Simulation summary

## MgBaS2 (Pmmn)
r2SCAN+rVV10 results
S_vib(50 K): 14.0 J/(mol K)
S_vib(100 K): 42.4 J/(mol K)
S_vib(200 K): 92.4 J/(mol K)
S_vib(298 K): 127.6 J/(mol K)
S_vib(600 K): 194.4 J/(mol K)
S_vib(1000 K): 244.8 J/(mol K)

## (11-20) Ni3Co surface (R-3m), 4.9 Å thick film
PBEsol+DMFT results
electronic heat capacity coefficient: 149.04 mJ/(mol K²)

## IrNi2Ta (Amm2)
r2SCAN results
formation energy relative to the convex hull: 16 meV per atom
atomization energy per atom: 6.58 eV atom⁻¹
N(EF): 0.28 per eV per atom
bare linear specific-heat coefficient γb: 2.68 mJ/(mol K²)
ρ_calc: 15.54 g/cm³
ΔEf with SOC: -0.486 eV atom⁻¹

## Be4IrEr (F-43m), element: Ir
r2SCAN, harmonic, at constant volume results
isochoric heat capacity at 298 K from r2SCAN harmonic lattice dynamics: 114.6 J/(mol K)

## Pt5Ni4Mn (Pmmm)
r2SCAN results
formation energy relative to the convex hull: 32 meV per atom
atomization energy per atom: 5.26 eV atom⁻¹
N(EF): 0.91 per eV per atom
bare linear specific-heat coefficient γb: 21.3 mJ/(mol K²)
ρ_calc: 15.63 g/cm³
ΔEf with SOC: -0.225 eV atom⁻¹

## Sr2BiIrO6 (P21/c)
r2SCAN results
formation energy relative to the convex hull: 42 meV per atom
atomization energy per atom: 4.91 eV atom⁻¹
N(EF): 0.26 per eV per atom
bare linear specific-heat coefficient γb: 6.1 mJ/(mol K²)
ρ_calc: 7.82 g/cm³
ΔEf with SOC: -1.873 eV atom⁻¹

## Bi2InCa (P4/mmm)
r2SCAN+rVV10 results
formation energy relative to the convex hull: 101 meV per atom
atomization energy per atom: 2.91 eV atom⁻¹
N(EF): 0.48 per eV per atom
bare linear specific-heat coefficient γb: 4.52 mJ/(mol K²)
ρ_calc: 7.96 g/cm³
ΔEf with SOC: -0.432 eV atom⁻¹

## ScTaO4 (scandium orthotantalate) (P21/c)
r2SCAN results
S_vib(50 K): 6.6 J/(mol K)
S_vib(100 K): 24.6 J/(mol K)
S_vib(200 K): 69.6 J/(mol K)
S_vib(298 K): 109.8 J/(mol K)
S_vib(600 K): 199.2 J/(mol K)
S_vib(1000 K): 271.8 J/(mol K)

## ZnCa2N (Cmcm)
r2SCAN results
formation energy relative to the convex hull: 62 meV per atom
atomization energy per atom: 3.27 eV atom⁻¹
N(EF): 0.35 per eV per atom
bare linear specific-heat coefficient γb: 3.28 mJ/(mol K²)
ρ_calc: 3.25 g/cm³

## CrRb2F5 (Pnma)
r2SCAN+U results
S_vib(50 K): 28.8 J/(mol K)
S_vib(100 K): 83.2 J/(mol K)
S_vib(200 K): 172.8 J/(mol K)
S_vib(298 K): 237.6 J/(mol K)
S_vib(600 K): 366.4 J/(mol K)
S_vib(1000 K): 466.4 J/(mol K)

## Sr2InReO6 (P21/c)
r2SCAN results
S_vib(50 K): 18 J/(mol K)
S_vib(100 K): 67 J/(mol K)
S_vib(200 K): 163 J/(mol K)
S_vib(298 K): 239 J/(mol K)
S_vib(600 K): 395 J/(mol K)
S_vib(1000 K): 518 J/(mol K)

## CdAlIO6 (P-31c)
r2SCAN results
heat capacity at 50 K and constant volume: 22.5 J/(mol K)
heat capacity at 100 K and constant volume: 56.7 J/(mol K)
heat capacity at 200 K and constant volume: 117.9 J/(mol K)
heat capacity at 298 K and constant volume: 157.5 J/(mol K)
heat capacity at 600 K and constant volume: 202.5 J/(mol K)
heat capacity at 1000 K and constant volume: 216.0 J/(mol K)

## In5Pd6Ca (Cmmm)
r2SCAN results
formation energy relative to the convex hull: 21 meV per atom
atomization energy per atom: 3.85 eV atom⁻¹
N(EF): 0.32 per eV per atom
bare linear specific-heat coefficient γb: 9.0 mJ/(mol K²)
ρ_calc: 9.65 g/cm³

## Ta3V (Fm-3m)
PBEsol+DMFT results
electronic heat capacity coefficient: 17.848 mJ/(mol K²)

## ZrSBr (Pmmn)
r2SCAN+rVV10 results
formation energy relative to the convex hull: 0.0 meV per atom
atomization energy per atom: 5.28 eV atom⁻¹
N(EF): 0.36 per eV per atom
bare linear specific-heat coefficient γb: 2.58 mJ/(mol K²)
ρ_calc: 4.64 g/cm³

## Al2B4N3P3 (C222)
PBEsol results
wavenumber of the lowest-lying optical phonon at the Brillouin zone centre (negative if imaginary): 174.8 cm^-1
coefficient of linear expansion at 300 K averaged over the three principal axes: 3.634 ppm/K
overall Grueneisen parameter (T = 300 K): 0.797
constant-pressure heat capacity (Cp) at 300 K: 182.5 J/(mol K)
entropy at 298.15 K: 130.1 J/(mol K)